First-principles data

## wurtzite GeSi (101̄0) (#186), slab: large
the study of adsorption in HSE06 (starting from r2SCAN's structures) results
HSE06 adsorption energy of CO: -0.59 eV

## antifluorite lithium selenide (#225)
DFT (r2SCAN) results
splitting of the top two valence bands: 0.00 eV

## Rh₂PtSb (#71)
DFT (r2SCAN) results
V/N: 15.7 Å^3/atom

## TiSiS (#129)
DFT (r2SCAN) results
real permittivity ε′ at 633 nm: 11
dielectric loss factor ε″ at 633 nm wavelength: 21

## TiMoAl (P63/mmc)
DFT-PBEsol results
lowest zone-centre optic mode frequency (negative when imaginary): -31.78 1/cm

## Sc2N (P63mc), (11-20) surface, 4.8 Å film
DFT-PBEsol results
E_vac − EF: 3.00 eV

## bulk Janus 2H-molybdenum sulfide selenide, calculated at 300 K
r2SCAN+rVV10 results
Λ_median of heat-carrying phonons: 140 nm
median group velocity of heat-carrying phonons: 3.1 km s⁻¹
median phonon lifetime (heat-carrying modes): 35 ps

## zinc indium selenide (#111), calculated at 600 K
r2SCAN+rVV10 results
Λ_median of heat-carrying phonons: 30 nm
median group velocity of heat-carrying phonons: 1.8 km s⁻¹
median phonon lifetime (heat-carrying modes): 14 ps

## Eu₂ZnCoO₂Se₂ (#156)
DFT (r2SCAN) results
V/N: 19.2 Å^3/atom

## trigonal platinum disulfide (0001)/rhombohedral barium hexafluorostannate (112̄0) interface
r2SCAN+rVV10 with HSE06 band edges results
Ev(PtS₂) - Ev(BaSnF₆): 5.08 eV
Ec(PtS₂) - Ec(BaSnF₆): -1.48 eV

## WMo₃C₂ (#3)
OFR2 results
DOS within ~0.4 eV of EF: 0.551 states/eV per atom

## Fe4NiPt4 (I4/mmm)
DFT (r2SCAN) results
density of states at the Fermi energy including spin-orbit interaction: 0.79 per eV per atom
binding energy per atom relative to free atoms (SOC included): 5.06 eV per atom